DFT results

Calculations on interstitial magnesium in MgTeO₄ [P2/c, No. 13] (in equilibrium with the phases into which the crystal would decompose) with r2SCAN with HSE06 band edges (remark: further charges may be stable) yield a formation energy in the +2 charge state with the Fermi level at the valence band maximum of -1.40 eV, a formation energy in the +1 charge state with the Fermi level at the valence band maximum of 1.41 eV and a formation energy in the 0 charge state with the Fermi level at the valence band maximum of 4.21 eV.
Calculations on Sn₄P₃ [R-3m, No. 166] with r²SCAN yield a phonon free energy at 50 K of 26 meV per atom, a phonon free energy at 100 K of 21 meV per atom, a phonon free energy at 200 K of -1 meV per atom, a phonon free energy at 298 K of -35 meV per atom, a phonon free energy at 600 K of -182 meV per atom and a phonon free energy at 1000 K of -437 meV per atom.